Calculated properties

At the GGA-PBE level, orthorhombic CdHg₂SeTe₂ (space group Imm2, orthorhombic) shows a conventional cell volume of 414.3 Å³ and a number of formula units Z of 2. According to rVV10, tetragonal AlInCu₂Ni₂Ti₂ (space group P4̄m2, tetragonal) has a volume of the conventional unit cell of 113.5 Å³ and a number of formula units Z of 1. At the SevenNet-l3i5 (machine-learned potential) level, orthorhombic BaTiO₃ (barium titanium oxide) (space group Amm2, orthorhombic) shows a unit cell volume of 135.7 Å³, a number of formula units Z of 2 and a volume per atom of 13.57 Å³. At the SevenNet-l3i5 (machine-learned potential) level, monoclinic Rb₂InAlS₄ (rubidium indium aluminum sulfide) (space group P2/m, monoclinic) shows a unit-cell volume (8 atoms) of 192.5 Å³. At the r2SCAN+rVV10 level, Sc2Si2N4Se (space group R-3) shows a unit-cell volume (hexagonal axes) of 1092 Å³ and a number of atoms in the cell of 81. At the PBE+D3(BJ) level, wurtzite GaN shows a volume of the conventional unit cell of 46.62 Å³ and a number of formula units Z of 2. At the GGA-PBE level, PrTiO3 (space group R-3c) shows a cell volume V (hexagonal axes) of 366.2 Å³ and a number of atoms in the cell of 30. According to HSE12s+SOC, tetragonal Ni₅InP (nickel indium phosphide) (space group P4/mmm, tetragonal) has a volume of the unit cell (Z = 1) of 83.80 Å³. According to r2SCAN+rVV10, CdTa2O6 (space group C2/m) has a cell volume V (Z = 2) of 237.0 Å³. According to r²SCAN, tetragonal Pt₂ZnAl intermetallic (space group P4/mmm, tetragonal) has a unit cell volume (Z = 1) of 57.04 Å³. At the r²SCAN level, Pb2FeSbO6 (space group C2/m) shows a volume of the unit cell (Z = 2) of 254.4 Å³. At the r2SCAN+rVV10 level, cubic BaF₂ (space group Fm3̄m, cubic) shows a volume of the conventional unit cell (Z = 4) of 234.1 Å³. At the r2SCAN+rVV10 level, rhombohedral Cs₂LiScI₆ (cesium lithium scandium iodide) (space group R3̄m, rhombohedral) shows a cell volume (hexagonal axes, 60 atoms) of 2378 Å³. At the r2SCAN+D3(BJ)-ATM level, monoclinic Mg₃CdSn₂O₈ (magnesium cadmium tin oxide) (space group Pm, monoclinic) shows a unit cell volume of 160.7 Å³, a number of atoms in the cell of 14 and a volume per atom of 11.48 Å³. At the GGA-PBEsol level, hexagonal PbCaO₂ (lead calcium oxide) (space group P6̄m2, hexagonal) shows a unit cell volume (Z = 1) of 61.59 Å³. According to GGA-PBEsol, monoclinic CdZnBe₂Si₄P₈ (space group C2, monoclinic) has a unit cell volume of 586.3 Å³ and a number of atoms in the cell of 32. According to r²SCAN, tetragonal CaLa₄Te₅ (calcium lanthanum telluride) (space group I4/mmm, tetragonal) has a cell volume of 678.2 Å³, a number of formula units Z of 2 and a volume per atom of 33.91 Å³. According to HSEsol, orthorhombic Rb₂CuTaS₄ (rubidium copper tantalum sulfide) (space group Fddd, orthorhombic) has a volume of the unit cell (64 atoms) of 1775 Å³. At the r²SCAN level, cubic HfSi (hafnium silicide) (space group F4̄3m, cubic) shows a unit-cell volume (Z = 4) of 220.4 Å³ and a volume per atom of 27.55 Å³. At the r²SCAN level, morinite (NaCa₂Al₂(PO₄)₂(OH)F₄·2H₂O) shows a volume of the unit cell of 529.7 Å³ and a number of formula units Z of 2. According to SevenNet-0 (machine-learned potential), monoclinic BaSr₂Au₃O₆ (barium strontium gold oxide) (space group C2/m, monoclinic) has a cell volume (Z = 2) of 519.4 Å³. According to r²SCAN, tetragonal Rh₂YB₂C (space group I4/mmm, tetragonal) has a volume of the unit cell of 146.9 Å³, a number of atoms in the cell of 12 and a volume per atom of 12.24 Å³. At the EAM (force field) level, cubic Ta₃W₅ intermetallic (space group Im3̄m, cubic) shows a unit-cell volume (Z = 2) of 264.2 Å³. According to GGA-PBE, cubic CuS (copper sulfide) (space group F4̄3m, cubic) has a volume of the conventional unit cell of 142.7 Å³ and a number of atoms in the cell of 8. At the GGA-PBEsol level, Ge7S2Se2Te3 (space group C2/m) shows a unit cell volume of 633.9 Å³, a number of atoms in the cell of 28 and a volume per atom of 22.64 Å³. At the OFR2 level, cubic TiSrO₃ (space group Pm3̄m, cubic) shows a unit-cell volume (5 atoms) of 59.27 Å³ and a volume per atom of 11.85 Å³. At the GGA-PBEsol level, orthorhombic HfAl₅ intermetallic (space group Cmmm, orthorhombic) shows a cell volume (12 atoms) of 200.1 Å³. At the r²SCAN level, LaFe3B4O12 (space group R32) (remark: not the ground state) shows a cell volume (hexagonal axes) of 615.6 Å³ and a number of atoms in the cell of 60. According to GGA-PBEsol, hexagonal LiGeP (space group P6₃mc, hexagonal) has a cell volume V (Z = 2) of 109.8 Å³ and a volume per atom of 18.30 Å³. At the GFN1-xTB (tight binding) level, tetragonal TiPt₇ intermetallic (space group I4/mmm, tetragonal) shows a unit cell volume of 269.1 Å³ and a number of formula units Z of 2. At the r²SCAN level, orthorhombic Sc₂SnS₅ (scandium tin sulfide) (space group Imm2, orthorhombic) shows a cell volume of 370.2 Å³ and a number of formula units Z of 2. According to r2SCAN+D3(BJ), antiperovskite SnSr₃O has a conventional cell volume (5 atoms) of 134.8 Å³.